Computed values

Within r2SCAN+rVV10, TcAg2I6 (R-3) is found to have a unit cell volume (hexagonal axes, Z = 3) of 853.5 Å³. Within SevenNet-0 (machine-learned potential), AgRbF3 (Pm-3m) is found to have a unit cell volume of 86.97 Å³ and a number of formula units Z of 1. Within MACE-MPA-0+D3(BJ) (machine-learned potential), InAuGeS4 (I-4) is found to have a unit cell volume of 329.0 Å³ and a number of atoms in the cell of 14. ZnCuCaSr (R3m) was studied in r2SCAN+rVV10, where its unit cell volume (hexagonal axes) equals 356.4 Å³ and its number of atoms in the cell equals 12. Within PBE+D3(BJ), Sn3MgO4 (P4mm) is found to have a unit cell volume of 138.2 Å³ and a number of formula units Z of 1. Within vdW-DF-C09, HfTiGe2 (Cmmm) is found to have a unit cell volume (8 atoms) of 137.6 Å³. Nb2LiNa2O6 (C2/m) was studied in DFT (r2SCAN), where its unit cell volume (Z = 2) equals 264.0 Å³. Ga4SbAs3 (Cm) was studied in N12, where its unit cell volume equals 384.0 Å³, its number of atoms in the cell equals 16 and its volume per atom equals 24.00 Å³. Within DFT (r2SCAN), Co9Cr2Ti (P4/mmm) is found to have a unit cell volume (Z = 1) of 125.8 Å³. ZrTiSi4 (F222) was studied in DFT (PBE), where its unit cell volume equals 372.2 Å³ and its number of atoms in the cell equals 24. Within DFT (r2SCAN), Ca4Sn2Se5S (C2) is found to have a unit cell volume (24 atoms) of 631.2 Å³. Within PET-OMat-S (machine-learned potential), Ni5Fe (P-3m1) is found to have a unit cell volume (6 atoms) of 65.43 Å³. RhCoTa4 (F-43m) was studied in SevenNet-l3i5 (machine-learned potential) (remark: not the ground state), where its unit cell volume (24 atoms) equals 419.3 Å³ and its volume per atom equals 17.47 Å³. Within r2SCAN+rVV10, Rb4CePu3S8 (R-3m) is found to have a unit cell volume (hexagonal axes, Z = 3) of 1376 Å³. Within DFT (PBEsol), CdPd6 (R-3) is found to have a unit cell volume (hexagonal axes) of 319.1 Å³ and a number of atoms in the cell of 21. Within DFT (LDA), GaPt2Ca2 (C2/c) is found to have a unit cell volume of 399.4 Å³ and a number of formula units Z of 4.